Simulation summary

## BiCdSbO6 (P312)
r2SCAN meta-GGA results
D_calc: 7.38 g/cc
energy relative to competing phases: 69 meV per atom
atomization energy per atom: 3.79 eV per atom

## Zr5CuCd4 (P4/n)
r2SCAN meta-GGA results
D_calc: 7.66 g/cc
energy relative to competing phases: 62 meV per atom
atomization energy per atom: 3.76 eV per atom
density of states at the Fermi energy: 0.69 per eV per atom